With DFT-r2SCAN, we obtain for La₁₂Sn₃Al [P4/mmm, tetragonal] a formation energy of -0.48 eV atom⁻¹.